DFT results

According to r2SCAN, harmonic, at constant volume, Ca₂ScNbO₆ in R3 has a harmonic heat capacity at 298 K by r2SCAN of 196 J/(mol K).

According to r2SCAN, harmonic, at constant volume, PdBi in P6₃/mmc has a harmonic heat capacity at 298 K by r2SCAN of 49.0 J/(mol K).

At the r2SCAN+rVV10, harmonic, at constant volume level, caesium telluride (Cs2Te) in Fm3̄m shows a harmonic heat capacity at 298 K by r2SCAN of 74.4 J/(mol K).

According to r2SCAN+rVV10, harmonic, at constant volume, RbOH·2H2O in P4mm has a harmonic heat capacity at 298 K by r2SCAN of 116.1 J/(mol K).

According to r2SCAN, harmonic, at constant volume, HoTiO3 in Pnma (element: O) has a harmonic heat capacity at 298 K by r2SCAN of 99.0 J/(mol K).

According to r2SCAN, harmonic, at constant volume, LaIr₂Ge₂ in P4/nmm (element: Ge) has a harmonic heat capacity at 298 K by r2SCAN of 119.0 J/(mol K).

At the r2SCAN+rVV10, harmonic, at constant volume level, ZnBeGe2N4 in Pc (element: Ge) shows a harmonic heat capacity at 298 K by r2SCAN of 128.8 J/(mol K).

At the r2SCAN, harmonic, at constant volume level, Li₁₀Sc₃TeBr₁₇ in I4̄c2 shows a harmonic heat capacity at 298 K by r2SCAN of 735 J/(mol K).

According to r2SCAN, harmonic, at constant volume, Pt₅SnP in P4/mmm has a harmonic heat capacity at 298 K by r2SCAN of 167.3 J/(mol K).

At the r2SCAN+rVV10, harmonic, at constant volume level, Sc2S3 in Immm shows a harmonic heat capacity at 298 K by r2SCAN of 111.5 J/(mol K).

According to r2SCAN+rVV10, harmonic, at constant volume, ScGeS₃ in R3̄ has a harmonic heat capacity at 298 K by r2SCAN of 111.0 J/(mol K).

According to r2SCAN+rVV10, harmonic, at constant volume, La₃Au₃Sb₄ in I4̄3d has a harmonic heat capacity at 298 K by r2SCAN of 244 J/(mol K).

At the r2SCAN+rVV10, harmonic, at constant volume level, Ti₂CF₂ MXene shows a harmonic heat capacity at 298 K by r2SCAN of 96.0 J/(mol K).

At the r2SCAN, harmonic, at constant volume level, Li9Zn2P2F7 in P4/nmm shows a harmonic heat capacity at 298 K by r2SCAN of 414 J/(mol K).

According to r2SCAN+rVV10, harmonic, at constant volume, PdBr2 in Pnnm has a harmonic heat capacity at 298 K by r2SCAN of 71.4 J/(mol K).

At the r2SCAN, harmonic, at constant volume level, LiYbSb in Pnma shows a harmonic heat capacity at 298 K by r2SCAN of 69.3 J/(mol K).